DFT results

compound	space group	case	theory	result
monoclinic Al1 In1 La2 O6	No. 14	-	r²SCAN	elastic constant (C44) 97.1 GPa; elastic constant (C55) 88.7 GPa; elastic constant (C66) 77.9 GPa; elastic constant (C15) 0.7 GPa; elastic constant (C25) 11.3 GPa; elastic constant (C35) -14.1 GPa
monoclinic C8H5MnO3	No. 14	-	r2SCAN+rVV10	volume 11 Å³ per atom
SrCaCl4F16	P422	-	r2SCAN+rVV10	shear modulus 15 GPa; Young's modulus 36 GPa
monoclinic As1 P5	No. 8	substitutional S impurity at the P site, site 2a at 0.26 0 0.14	r2SCAN+rVV10 with HSE06 band edges	transition level above valence band (+1/0) 0.05 eV; transition level below conduction band (+1/0) 0.72 eV; transition level above valence band (0/-1) 0.54 eV; transition level below conduction band (0/-1) 0.24 eV
tetragonal Fe1 Pt1 V2	No. 123	-	r²SCAN	states at Fermi level with spin-orbit coupling 0.83 per eV per atom; cohesive energy with spin-orbit coupling 5.04 eV/atom
ilmenite CdTiO3	-	-	r2SCANh, of the electrons alone, at long wavelengths	birefringence 0.153; refractive index 2.204
tetragonal Ga2 Sc5 Te1	No. 140	-	r²SCAN	states at the Fermi level per eV per atom of its element (Sc 3d) 0.98; states at the Fermi level per eV per atom of its element (Ga 4s) 0.007; states at the Fermi level per eV per atom of its element (Ga 4p) 0.16; states at the Fermi level per eV per atom of its element (Te 5s) 0.007; states at the Fermi level per eV per atom of its element (Te 5p) 0.031
monoclinic As1 Cd2 P3 Si2	No. 5	substitutional Nb impurity at the Si site, in the growth that favours it most	r2SCAN with HSE06 band edges	formation energy with Fermi level in mid gap 2.22 eV